compound & space group & case & theory & remark & net spin moment [μB/atom] \\
\hline
CoCu2Al3 & P3m1 & (11-20) surface, 4.1 Å film & r²SCAN & doubtful & 0.28 \\
PuAg$_2$F$_6$ & Immm, #71 & - & r2SCAN+U & - & 0.44 \\
1T-NiLi$_2$O$_2$ & - & - & r2SCAN+U & - & 0.00 \\
V6FeAl & Amm2 & - & r²SCAN & - & 0.03 \\
Ni3In & P63/mmc & -1.6% uniaxial strain along [0001] & HSE06 & - & 0.42 \\
Ti$_2$ZnFeO$_6$ & R3, #146 & - & HSE06 & - & 0.40 \\
Bi3S5 & R-3m & - & r2SCAN+rVV10 & the magnetic order is undecided & 0.06 \\
TaTiMnO$_6$ & P4$_2$nm, #102 & - & r2SCAN+U & - & 0.00 \\
WAs2 & C2/m & - & r2SCAN+rVV10 & - & 0.00 \\
Ni$_5$Pt$_7$ & Pmm2, #25 & +2% biaxial strain in the (010) plane & rev-vdW-DF2 & - & 0.43 \\
C14H10CuI2O5 & P-1 & - & r2SCAN+rVV10 & - & 0.00 \\
Mg$_4$La$_3$Sb$_5$O$_{21}$ & P1, #1 & - & r²SCAN & - & 0.00 \\
Fe6Zn & R-3m & - & r²SCAN & the magnetic order is undecided & 2.39 \\
LiNp2Cl11 & Ibam & - & r2SCAN+rVV10 & - & 0.00 \\
Sr2CuWO6 & I4/m & - & LDA & - & 0.00 \\
Ti4Mn3Pd & P4/mmm & - & GGA-PBEsol & - & 0.05 \\
Be$_6$SiP$_2$S & P-4m2, #115 & - & r2SCAN+rVV10 & - & 0.00 \\
HgCd3Zn8Te12 & P1 & - & HSEsol & - & 0.00 \\
Co$_3$PtFe$_4$ & C2/m, #12 & - & r²SCAN & - & 2.09 \\
Ag$_2$YO$_4$ & C2/c, #15 & - & r²SCAN & - & 0.00 \\
Tl$_2$Sb$_2$O$_9$P$_2$ & P2$_1$2$_1$2, #18 & - & r²SCAN & - & 0.00 \\
La5CoSn2 & Pbam & - & r²SCAN & - & 0.00 \\
Ni$_2$ScSi$_2$ & I4/mmm, #139 & - & r²SCAN & - & 0.00 \\
MnRh & Pm-3m, #221 & - & SOGGA11 & - & 2.04 \\
Pt$_3$CeSi & P4mm, #99 & - & r²SCAN & - & 0.00 \\
MnPt & P4/mmm, #123 & +1.5% uniaxial strain along [100] & HSE06 & - & 0.00 \\
SnHf$_4$C$_3$ & P6$_3$/mmc, #194 & - & GGA-PBEsol & - & 0.00 \\
NiNa$_2$PoO$_6$ & P-31c, #163 & - & r2SCAN+U & - & 0.00 \\
Al$_8$Ga$_2$Cr & C2/m, #12 & - & r²SCAN & - & 0.00 \\
MgGdAsO & P4/nmm, #129 & - & GGA-PBEsol & - & 1.75 \\
Fe3N2 & I4/mmm & +0.75% uniaxial strain along [100] & PBEsol+SOC & not the ground state & 0.00 \\
CuFeO & P4/nmm, #129 & 2D slab, 1 layer & r2SCAN+rVV10 & not the ground state & 1.32 \\